Calculated properties

Crystal & Symmetry & Case & Method & Result \\
\hline
In2 Nb1 Sc1 V4 & P4/mmm, no. 123 & j: 0.5, double counting: fixed, bands: r2scan, kelvin: 600 & r2SCAN+DMFT at 600 K with J = 0.5 eV and a fixed double counting & magnetic ions' share of the states at the poorer edge of the gap by DMFT, taken as 0 if there is no gap or a wide band sets it 0.00 % \\
Co6 Pt1 Rh1 & Pmma, no. 51 & - & PBEsol+DMFT at 600 K with a fixed double counting & magnetic ions' share of the states at the poorer edge of the gap by DMFT, taken as 0 if there is no gap or a wide band sets it 0.00 % \\
O6 Os1 V2 & P-421m, no. 113 & double counting: fixed, bands: r2scan, kelvin: 600 & r2SCAN+DMFT at 600 K with a fixed double counting & magnetic ions' share of the states at the poorer edge of the gap by DMFT, taken as 0 if there is no gap or a wide band sets it 0.00 % \\
Fe5 Sn7 & I4mm, no. 107 & - & PBEsol+DMFT at 600 K with a fixed double counting & magnetic ions' share of the states at the poorer edge of the gap by DMFT, taken as 0 if there is no gap or a wide band sets it 0.00 %; mean lasting moment of the Fe atoms by DMFT 1.43 μB \\